Calculated properties

According to r2SCAN+rVV10, a BeSe(110)/Bi2SiO5(100) junction has a shortest distance across of 1.53 Å.